Computed values

Q: What does PBEsol + spin-orbit coupling give for Ta3Ga2 in P4/mbm?
A: The temperature coefficient of resistance (TCR) at 300 K is 0.36 % per K, the specific electrical resistance at 77 K is 3.1 micro-ohm cm, the 8 nm wire resistivity at 300 K along the best of three axes is 22 micro-ohm cm, the current-weighted average electron MFP ⟨ℓ⟩ at 300 K is 11 nm, the Drude lifetime τD at T = 300 K is 20 fs and the κe (Wiedemann–Franz, 300 K) is 40 W/m·K.

Task: estimate the DFT-r2SCAN result for Ir2SrGe2 in I4/mmm.
Answer: temperature coefficient of resistance (TCR) at 300 K 0.35 % per K, specific electrical resistance at 77 K 3.2 micro-ohm cm, 8 nm wire resistivity at 300 K along the best of three axes 25 micro-ohm cm, current-weighted average electron MFP ⟨ℓ⟩ at 300 K 13 nm, Drude lifetime τD at T = 300 K 17 fs and κe (Wiedemann–Franz, 300 K) 41 W/m·K